Computed values

We ran PBEsol on Zr4Ti2MoBi (Amm2) and found that its density of states N(E) averaged over approximately EF ± 0.2 eV is 0.875 states/eV per atom, its Voigt–Reuss–Hill shear modulus is 33.58 GPa, its aggregate Young's modulus Y (VRH) is 91.60 GPa, its Poisson's ratio from the Hill-averaged bulk and shear moduli is 0.364, its longitudinal sound velocity vl (polycrystalline) is 4.455 km s⁻¹ and its vt (polycrystal) is 2.060 km s⁻¹.

We ran TM on Ru3Ti (Pm-3m) and found that its density of states N(E) averaged over approximately EF ± 0.2 eV is 1.167 states/eV per atom and its Fermi-surface average of vF is 4.322 10⁵ m/s.

When the (1 0 0) facet of Pd7V5 (C2/m) (8.1 Å film) is calculated with r2SCAN (remark: doubtful: the cells may be in different spin or electronic states, so their differences needn't come from the stated change), the density of states N(E) averaged over approximately EF ± 0.2 eV is 1.202 states/eV per atom.

When ZnGaCu (P4/nmm) is calculated with HSE06, the density of states N(E) averaged over approximately EF ± 0.2 eV is 0.288 states/eV per atom.

When CaO4 (P2/m) is calculated with rVV10, the density of states N(E) averaged over approximately EF ± 0.2 eV is 0.918 states/eV per atom, the Voigt–Reuss–Hill shear modulus is 22.25 GPa, the aggregate Young's modulus Y (VRH) is 58.14 GPa, the Poisson's ratio from the Hill-averaged bulk and shear moduli is 0.306, the longitudinal sound velocity vl (polycrystalline) is 5.441 km s⁻¹ and the vt (polycrystal) is 2.874 km s⁻¹.

We ran PBEsol on Cr4ScC4 (I4/m) (+1% uniaxial strain along [110]) and found that its density of states N(E) averaged over approximately EF ± 0.2 eV is 0.754 states/eV per atom, its E_strained − E_unstrained is 0.440 meV per atom and its uniaxial normal stress (compression negative) is 1.708 GPa.

When Ag3Sn (Fm-3m) (on the lattice of Pd3Sn) is calculated with r2SCAN, the density of states N(E) averaged over approximately EF ± 0.2 eV is 0.193 states/eV per atom, the Fermi-surface average of vF is 13.75 10⁵ m/s, the C11 is 200.6 GPa, the C12 is 202.3 GPa and the C44 is 96.85 GPa.

When Fe2B3 (Cmcm) is calculated with r2SCAN+rVV10, the density of states N(E) averaged over approximately EF ± 0.2 eV is 0.455 states/eV per atom, the spin polarization ratio near the Fermi energy is -14.31 % and the largest atomic spin magnetic moment is 2.325 Bohr magnetons.

When famatinite-type Cu3SbSe4 (+2% uniaxial strain along [001], other dimensions held) is calculated with r2SCAN, the density of states N(E) averaged over approximately EF ± 0.2 eV is 0.276 states/eV per atom, the E_strained − E_unstrained is 2.176 meV per atom and the uniaxial normal stress (compression negative) is 1.630 GPa.

When CuPd5Ti2 (I4/mmm) is calculated with PBEsol, the density of states N(E) averaged over approximately EF ± 0.2 eV is 1.082 states/eV per atom, the spin polarization ratio near the Fermi energy is 47.48 % and the largest atomic spin magnetic moment is 0.349 Bohr magnetons.

We ran MVS on TiVGe (P4/nmm) and found that its density of states N(E) averaged over approximately EF ± 0.2 eV is 0.535 states/eV per atom.

We ran HSE06 on B2 NiMn (Pm-3m) (+2% uniaxial strain along [001]) and found that its density of states N(E) averaged over approximately EF ± 0.2 eV is 0.133 states/eV per atom, its spin polarization ratio near the Fermi energy is 100 %, its largest atomic spin magnetic moment is 4.078 Bohr magnetons, its E_strained − E_unstrained is 1.464 meV per atom and its uniaxial normal stress (compression negative) is 2.429 GPa.

When NbTi3CN2 (Imm2) (on the lattice of Hf3NbCN2) is calculated with PBEsol, the density of states N(E) averaged over approximately EF ± 0.2 eV is 0.637 states/eV per atom.

When Ag5AuIn2 (I4/mmm) is calculated with WC, the density of states N(E) averaged over approximately EF ± 0.2 eV is 0.306 states/eV per atom.

We ran rVV10 on ZrHfSe3Te (P3m1) (+2% biaxial strain in the (0001) plane) and found that its density of states N(E) averaged over approximately EF ± 0.2 eV is 0.166 states/eV per atom, its E_strained − E_unstrained is 6.838 meV per atom and its average of the two in-plane principal stresses (tension taken as positive) is 2.034 GPa.

When TaMoSiC3 (P3m1) is calculated with PBEsol, the density of states N(E) averaged over approximately EF ± 0.2 eV is 0.512 states/eV per atom, the Voigt–Reuss–Hill shear modulus is 72.59 GPa, the aggregate Young's modulus Y (VRH) is 196.5 GPa, the C11 is 361.7 GPa, the C12 is 138.5 GPa and the C13 is 149.6 GPa.